DFT results

Compound & Symmetry & Theory & Volume [Å³/atom] \\
\hline
V$_2$Re$_2$C$_3$ & C2/m, monoclinic & PET-OMat-S (machine-learned potential) & 10 \\
Nb3TiSi2Sn2 & P-6m2 & HSE06 & 19 \\